First-principles data

compound, space group, functional, remark, result
trigonal Pt₃SeS₃Te₂, P3m1, r²SCAN+D3(BJ), -, volume per atom 20 Å^3/atom
amorphous Sn₀.₄₅Ga₀.₂₈Si₀.₂Hf₀.₀₇O₁.₈₆, -, r²SCAN+rVV10, a learned potential made the glass, mass density ρ_m 5.589 g cm⁻³; Young's modulus 107.197 GPa; average cation CN 5.202; bond length averaged over all bonds 1.962 Å; ΔE_form -2.164 eV atom⁻¹
monoclinic CdBeTe₂, Cm, r²SCAN+rVV10, -, elastic stiffness C11 90.8 GPa; elastic stiffness C12 24.7 GPa; elastic stiffness C13 35.1 GPa; elastic stiffness C22 81.3 GPa; elastic stiffness C23 37.2 GPa; elastic stiffness C33 87.8 GPa
rhombohedral BaBi₃Fe₃TiO₁₂, R3, r²SCAN+U, -, average Ba vibrational frequency ω_av 121 1/cm; average Bi vibrational frequency ω_av 95 1/cm; average Fe vibrational frequency ω_av 245 1/cm; average Ti vibrational frequency ω_av 325 1/cm; average O vibrational frequency ω_av 383 1/cm